compound; space group; system; functional; remark; result
Ag0.25Ge0.75S; Pnma, No. 62; random solid solution; r2SCAN+rVV10; The cell didn't keep the structure that is given, since its atoms moved up to 1.5 Å from their sites and it was strained by 4%, so its values are those of a distorted form; "average Ge–S bond length 2.44 Å; average Ag–S bond length 2.86 Å"
Y0.75Ga1.25O3; C2/m, No. 12; random solid solution; r2SCAN meta-GGA; The cell didn't keep the structure that is given, since its atoms moved up to 1.2 Å from their sites, so its values are those of a distorted form; "average Ga–O bond length 2.02 Å; average Y–O bond length 2.27 Å"